frohbergite (FeTe2), (010) surface, Te-terminated, with Fe beneath, from the bulk band edges by HSE06 => surface electron affinity χ 3.7 eV
NpSeO5, ultrathin sheet by GGA-PBEsol => electron affinity χ 5.6 eV
WTeO6 [No. 148], (01-12) surface, terminated by half a plane of O, with 2 O and WTe beneath, from the bulk band edges by r²SCAN => surface electron affinity χ 6.2 eV
Sr3AlAs3 [Cmce], (100) surface, ending in 2 Sr over 2 As, from the bulk band edges by HSE06 => surface electron affinity χ 2.2 eV
Sr2MnWO6 [P21/c], (001) surface, ending in 2 O over MnW, from the bulk band edges by HSE06 => surface electron affinity χ 2.7 eV
Sc2GeO5 [No. 15], (110) surface, O-terminated, with 2 O beneath, from the bulk band edges by r²SCAN => surface electron affinity χ 2.3 eV
HfCrCa2O6 [No. 14], (001) surface, O-terminated, with 2 Ca beneath, from the bulk band edges by r2SCAN+U => surface electron affinity χ 3.1 eV
Al4GaPAs4 [No. 8], (010) surface, 6.0 Å thick layer by r²SCAN => surface electron affinity χ 5.0 eV
MoK2OCl5 [No. 62], (100) surface, terminated by half a plane of O2Cl2, with Mo, 2 Cl, 2 K, Cl, 2 Cl, Cl, 2 K, 2 Cl, Mo and O2Cl2 beneath, from the bulk band edges by HSE06 => surface electron affinity χ 4.4 eV
CoTeI [P21/m], sheet, 2 layers by rev-vdW-DF2 => surface electron affinity χ 4.5 eV
NH6InP2O6 [No. 186], (10-10) surface, terminated by half a plane of H2P2, with O beneath, from the bulk band edges by r2SCAN+rVV10 => surface electron affinity χ 1.7 eV
Ca4As2S [No. 122], (001) surface, terminated by half a plane of S, with 2 Ca beneath, from the bulk band edges by HSE06 => surface electron affinity χ 1.6 eV
PtGeS [No. 29], (100) surface, 11.7 Å thick layer by MVS => surface electron affinity χ 4.8 eV
Sr2Sb2O5 [No. 62], (100) surface, O-terminated, with 2 Sb beneath, from the bulk band edges by HSE06 => surface electron affinity χ 2.5 eV
Ag2MgGaF7 [Imma], (110) surface, ending in half a plane of F over F and F, from the bulk band edges by r²SCAN => surface electron affinity χ 4.6 eV
Ba2OTe [P4/nmm], (101) surface, ending in Te over Ba, from the bulk band edges by HSE06 => surface electron affinity χ 2.6 eV
FeCe2BaS5 [No. 140], (213) surface, S-terminated, with BaFeS and CeS beneath, from the bulk band edges by r²SCAN => surface electron affinity χ 3.6 eV
FeB2F8 [No. 12], (110) surface, F-terminated, with F and B beneath, from the bulk band edges by r2SCAN+U+rVV10 => surface electron affinity χ 4.4 eV
Ag2GeTe2S [No. 36], (110) surface, GeTeS-terminated, with Ag beneath, from the bulk band edges by r2SCAN+rVV10 => surface electron affinity χ 5.0 eV
diamond-cubic Ge [Fd-3m], (110) surface, ending in Ge over Ge, from the bulk band edges by r²SCAN => surface electron affinity χ 4.3 eV [measured: Ge (diamond, Fd-3m): surface electron affinity 4 eV (300 K)]
Zr2O(PO4)2 [Cmce], (001) surface, ending in O over P, from the bulk band edges by r²SCAN => surface electron affinity χ 5.3 eV
C8H10K4O13 [No. 5], (001) surface, H-terminated, with KO2 beneath, from the bulk band edges by HSE06 => surface electron affinity χ 0.5 eV
CoGa2F9 [C2/m], (110) surface, ending in half a plane of F over CoF, from the bulk band edges by HSE06 => surface electron affinity χ 7.2 eV
HgCs2I4 [No. 11], (010) surface, I-terminated, with Cs2HgI2 beneath, from the bulk band edges by r2SCAN+rVV10 => surface electron affinity χ 3.8 eV